At the r²SCAN level, the lanthanum tantalum oxide La6TaO12 (R-3, #148) shows a total spin moment per formula unit of 1.00 μB.

At the r²SCAN level, the titanium niobium rhenium boride TiNb3Re2B4 (Amm2, #38) shows a total spin moment per formula unit of 0.00 μB.

At the r²SCAN level, NdNi2Ge2 (I4/mmm) (remark: 4f moments left out) shows a total spin moment per formula unit of 0.00 μB.

At the r²SCAN level, FeCdC2O6 (R-3, #148) (remark: another spin order may be lower) shows a total spin moment per formula unit of 4.0 μB.

According to r²SCAN, Sc4Rh (I4/m) has a total spin moment per formula unit of 0.00 μB.

According to PBEsol, intermetallic CaPd2Sn2 (P-4m2, #115) has a total spin moment per formula unit of 0.00 μB.

At the r²SCAN level, LuB2C2 (P4/mbm) shows a total spin moment per formula unit of 0.00 μB.

According to r²SCAN, the lanthanum tungsten oxide La5W2O12 (C2/m, #12) (remark: the magnetic order is undecided) has a total spin moment per formula unit of 0.00 μB.

According to r²SCAN, KBrO4 (I41/a, #88) has a total spin moment per formula unit of 0.00 μB.

According to r2SCAN+rVV10, the yttrium thorium hydride YThH4 (P4/mmm, #123) has a total spin moment per formula unit of 0.00 μB.

At the r²SCAN level, Rh2GdB2C (I4/mmm, #139) shows a total spin moment per formula unit of 6.98 μB.

According to r²SCAN, the lanthanum copper germanide La2CuGe3 (P-6m2, #187) has a total spin moment per formula unit of 0.00 μB.